Simulation summary

When Ac3Cu2AmO8 (P4mm) is calculated with r²SCAN, the convex hull distance ΔE_hull is 44 meV atom⁻¹, the cohesive energy is 5.84 eV atom⁻¹, the electronic density of states at the Fermi level N(EF) is 0.30 per eV per atom, the bare Sommerfeld coefficient is 9.9 mJ/(mol K²), the volumetric mass density is 9.35 g/cm³ and the heat of formation with spin-orbit effects included is -2.764 eV atom⁻¹.

When NiPdSb (P4/nmm) is calculated with r²SCAN, the convex hull distance ΔE_hull is 47 meV atom⁻¹, the cohesive energy is 4.03 eV atom⁻¹, the electronic density of states at the Fermi level N(EF) is 0.67 per eV per atom, the bare Sommerfeld coefficient is 4.74 mJ/(mol K²), the volumetric mass density is 9.75 g/cm³ and the heat of formation with spin-orbit effects included is -0.259 eV atom⁻¹.

We ran r²SCAN on YAuZn2Al (Imm2) and found that its convex hull distance ΔE_hull is 39 meV atom⁻¹, its cohesive energy is 3.37 eV atom⁻¹, its electronic density of states at the Fermi level N(EF) is 0.44 per eV per atom, its bare Sommerfeld coefficient is 5.20 mJ/(mol K²), its volumetric mass density is 7.87 g/cm³ and its heat of formation with spin-orbit effects included is -0.573 eV atom⁻¹.

When TaNbFe (I4mm) is calculated with r²SCAN, the convex hull distance ΔE_hull is 75 meV atom⁻¹, the cohesive energy is 6.34 eV atom⁻¹, the electronic density of states at the Fermi level N(EF) is 0.44 per eV per atom, the bare Sommerfeld coefficient is 3.12 mJ/(mol K²), the volumetric mass density is 11.49 g/cm³ and the heat of formation with spin-orbit effects included is 0.008 eV atom⁻¹.

When MgWRh2 (P4/mmm) is calculated with r²SCAN, the convex hull distance ΔE_hull is 51 meV atom⁻¹, the cohesive energy is 5.47 eV atom⁻¹, the electronic density of states at the Fermi level N(EF) is 0.55 per eV per atom, the bare Sommerfeld coefficient is 5.16 mJ/(mol K²), the volumetric mass density is 11.65 g/cm³ and the heat of formation with spin-orbit effects included is -0.324 eV atom⁻¹.

We ran r²SCAN on V2Rh3Ir3 (Pmmm) and found that its convex hull distance ΔE_hull is 8 meV atom⁻¹, its cohesive energy is 6.36 eV atom⁻¹, its electronic density of states at the Fermi level N(EF) is 0.45 per eV per atom, its bare Sommerfeld coefficient is 8.48 mJ/(mol K²), its volumetric mass density is 15.04 g/cm³ and its heat of formation with spin-orbit effects included is -0.483 eV atom⁻¹.

When NbMn4Al (F-43m) is calculated with r²SCAN, the convex hull distance ΔE_hull is 86 meV atom⁻¹, the cohesive energy is 3.89 eV atom⁻¹, the electronic density of states at the Fermi level N(EF) is 0.81 per eV per atom, the bare Sommerfeld coefficient is 11.46 mJ/(mol K²) and the volumetric mass density is 6.99 g/cm³.

When NiRhPtSn (F-43m) is calculated with r²SCAN, the convex hull distance ΔE_hull is 87 meV atom⁻¹, the cohesive energy is 5.00 eV atom⁻¹, the electronic density of states at the Fermi level N(EF) is 0.80 per eV per atom, the bare Sommerfeld coefficient is 7.56 mJ/(mol K²), the volumetric mass density is 13.26 g/cm³ and the heat of formation with spin-orbit effects included is -0.230 eV atom⁻¹.

We ran r²SCAN on CaHfAu4 (P4/mmm) and found that its convex hull distance ΔE_hull is 50 meV atom⁻¹, its cohesive energy is 4.32 eV atom⁻¹, its electronic density of states at the Fermi level N(EF) is 0.35 per eV per atom, its bare Sommerfeld coefficient is 4.92 mJ/(mol K²), its volumetric mass density is 14.26 g/cm³ and its heat of formation with spin-orbit effects included is -0.641 eV atom⁻¹.

We ran r²SCAN on La4Pd3Ge (Pmm2) and found that its convex hull distance ΔE_hull is 26 meV atom⁻¹, its cohesive energy is 4.85 eV atom⁻¹, its electronic density of states at the Fermi level N(EF) is 0.68 per eV per atom, its bare Sommerfeld coefficient is 12.80 mJ/(mol K²) and its volumetric mass density is 7.51 g/cm³.

We ran r²SCAN on VFeNiRu (Pmmm) and found that its convex hull distance ΔE_hull is 54 meV atom⁻¹, its cohesive energy is 5.23 eV atom⁻¹, its electronic density of states at the Fermi level N(EF) is 0.66 per eV per atom, its bare Sommerfeld coefficient is 6.24 mJ/(mol K²) and its volumetric mass density is 9.01 g/cm³.

We ran r²SCAN+rVV10 on K3NpV2Se6 (C2/m) and found that its convex hull distance ΔE_hull is 6 meV atom⁻¹, its cohesive energy is 4.20 eV atom⁻¹, its electronic density of states at the Fermi level N(EF) is 0.61 per eV per atom, its bare Sommerfeld coefficient is 17.3 mJ/(mol K²), its volumetric mass density is 5.06 g/cm³ and its heat of formation with spin-orbit effects included is -1.385 eV atom⁻¹.